Calculated properties

[r²SCAN] MnFe2CoNi6 [P21/m, No. 11]: unit cell volume (Z = 2) = 222.3 Å³
[r²SCAN] Ta4V4Al3Sn [P2/m]: unit cell volume = 190.3 Å³, number of atoms in the cell = 12
[r2SCAN-L] Ba2PtNiSe6 [Fm-3m, No. 225]: unit cell volume (40 atoms) = 996.0 Å³, volume per atom = 24.90 Å³
[r²SCAN] Ag2CuAsS4 [I-4, No. 82]: unit cell volume (Z = 2) = 335.7 Å³